RuAl2 [I4/mmm]
functional: r2SCAN
bulk modulus: 185 GPa

Y9Al3N2 [P-3m1]
functional: r2SCAN
bulk modulus: 71 GPa